First-principles data

When electrons in orthorhombic magnesium tin nitride is calculated with HSE06 + SOC, the max. power factor/τ (T = 300 K) is 1.8 ×10¹⁰ W/(m K² s), the max. power factor/τ (T = 600 K) is 5.0 ×10¹⁰ W/(m K² s) and the max. power factor/τ (T = 900 K) is 9.0 ×10¹⁰ W/(m K² s).
When Sc7InN8 [Pmmm] is calculated with RS-DDH, the calculated width of the largest electronic gap close to EF is 1.079 eV and the calculated occupied-unoccupied gap is 1.079 eV.
When Hf3Sn [Pm-3n, cubic] (in the Nb3Sn lattice) is calculated with DFT (PBEsol), the Poisson's ratio from the Hill-averaged bulk and shear moduli is 0.349, the vL (polycrystal) is 4.473 km/s, the S-wave velocity of the polycrystalline material is 2.154 km/s and the Debye temperature (elastic) is 274.3 K.
When tetragonal TiAl3 (101) on a layered LiNbO2 (0001) substrate is calculated with r2SCAN+rVV10 with HSE06 band edges (remark: this method failed a lab check: a barrier's change between two metals on one substrate), the electron injection barrier is 2.18 eV and the hole injection barrier is 0.18 eV.
When Rb2Ag2HgCl6 [R-3m, rhombohedral] is calculated with r2SCAN+rVV10, the Ag–Cl nearest-neighbor distance is 2.45 angstrom, the Hg–Cl nearest-neighbor distance is 2.65 angstrom and the Rb–Cl nearest-neighbor distance is 3.34 angstrom.
When rhombohedral boron monosulfide is calculated with r2SCAN+rVV10, the calculated minimum direct energy gap is 3.40 eV.
When Ca4ScSe5 [I4/mmm, tetragonal] is calculated with r2SCAN+rVV10, the stiffness coefficient c11 is 110 GPa, the stiffness coefficient c12 is 49.9 GPa, the stiffness coefficient c13 is 18.5 GPa, the stiffness coefficient c33 is 137 GPa, the stiffness coefficient c44 is 31.3 GPa and the stiffness coefficient c66 is 60.7 GPa.
We ran r2SCAN meta-GGA on Fe4Si [I4/m, tetragonal] and found that its Fe 3d contribution to N(EF) in states per eV per Fe atom is 0.44 and its Si 3p contribution to N(EF) in states per eV per Si atom is 0.26.
We ran HSE06 hybrid DFT on a S vacancy defect in zinc thiogallate (ZnGa2S4) [P-42m, tetragonal] (remark: further charges may be stable) and found that its transition level (2+/0) above Ev is 1.30 eV, its transition level (2+/0) below Ec is 1.87 eV, its transition level (0/2−) above Ev is 2.79 eV and its transition level (0/2−) below Ec is 0.39 eV.
We ran r2SCAN+rVV10 on C16H12Cl2OS [P2_1, monoclinic] and found that its absolute value of eQV_zz/h at the sulfur nucleus is 35.5 MHz and its highest NQR transition frequency for S is 19.8 MHz.
We ran DFT (PBEsol) on LuCu6Se8 [Fm-3m, cubic] (remark: without LO-TO splitting) and found that its highest optical phonon frequency at Γ is 240 cm^-1.
We ran r2SCAN meta-GGA on TaRuAs [F-43m, cubic] (biaxial ε∥ = +1.5%, (111) plane) and found that its cell length a is 5.973 angstrom, its mass per unit volume is 11.13 g/cm³, its mean distance to the closest neighbouring atom is 2.557 angstrom, its shortest Ta–neighbor distance in the first coordination shell is 2.553 angstrom, its longest Ta bond length in the first coordination shell is 2.597 angstrom and its strain perpendicular to the (111) plane is -1.353 %.
When KAgPtF6 [P312, trigonal] (biaxial ε∥ = +2%, (0001) plane) is calculated with B3LYP, the calculated band gap is 4.44 eV.
When Te vacancy in Te3SeO8 [P-1] (site 2i at 0.0 0.26 0.43, in the growth that favours it most) is calculated with r2SCAN+rVV10 with HSE06 band edges (remark: From another starting structure this defect rearranged the whole cell, so a lower form exists, its energies are upper limits, and its levels may be wrong), the defect formation energy of the +2 charge state for EF at the valence band edge is 2.93 eV, the defect formation energy of the 0 charge state for EF at the valence band edge is 4.93 eV, the defect formation energy of the -2 charge state for EF at the valence band edge is 7.07 eV and the defect formation energy of the -4 charge state for EF at the valence band edge is 9.87 eV.
We ran r2SCAN meta-GGA on Mg3Pd4Ga2 [P-3m1, trigonal] and found that its heat of formation is -0.64 eV/atom.
When Sc2RuPt [P4/mmm, tetragonal] is calculated with r2SCAN meta-GGA, the density of states within about 0.2 eV of the Fermi energy is 0.233 states/eV per atom, the Voigt–Reuss–Hill shear modulus is 70.62 GPa, the VRH-averaged elastic modulus E is 184.0 GPa, the elastic modulus C11 is 261.5 GPa, the elastic modulus C12 is 108.1 GPa and the elastic modulus C13 is 96.90 GPa.
When Y5SnS4 [I4/m, tetragonal] is calculated with r2SCAN meta-GGA, the R at λ = 450 nm is 31 %, the R at λ = 550 nm is 28 %, the R at λ = 633 nm is 25 % and the R at λ = 650 nm is 24 %.
When Ce2PtP2O [C2/m] is calculated with r2SCAN meta-GGA, the average Ce Bader charge is 1.86 e, the average Pt Bader charge is -0.78 e, the average P Bader charge is -0.81 e and the average O Bader charge is -1.31 e.
When a substitutional Br impurity at the Se site in Tl3VSe4 [I-43m, cubic] is calculated with HSE06 hybrid DFT (remark: further charges may be stable), the donor level (+/0) above Ev is 1.15 eV and the donor level (+/0) below Ec is 1.15 eV.
When Sr3VN3 [Cmcm, orthorhombic] is calculated with DFT (PBEsol), the average volume per atom is 18.3 Å³ per atom.
We ran r2SCAN meta-GGA on MgTi3Pt4 [Pmma] and found that its number of 3d electrons per titanium atom in filled states is 2.9, its centroid of the occupied Ti 3d PDOS (EF = 0) is -2.34 eV, its number of 5d electrons per platinum atom in filled states is 9.0 and its centroid of the occupied Pt 5d PDOS (EF = 0) is -4.11 eV.
We ran DFT (PBEsol) on Ca10Ge16B6O51 [Pba2, orthorhombic] and found that its calculated minimum direct energy gap is 3.15 eV.
We ran r2SCAN+rVV10 on amorphous germanium tantalum oxide (Ge0.62Ta0.38O2.19) (remark: a learned potential made the glass) and found that its mass density ρm is 5.311 g/cm³, its modulus of elasticity is 66.2 GPa, its average cation coordination number is 4.64, its mean bond length is 1.838 angstrom and its ΔEf is -2.25 eV/atom.
We ran DFT-LDA on TiMoS4 [R3m] (-2.4% uniaxial strain along [1-100]) and found that its density of states within about 0.2 eV of the Fermi energy is 0.267 states/eV per atom, its E_strained − E_unstrained is 5.605 meV atom⁻¹ and its tension-positive uniaxial stress is -4.554 GPa.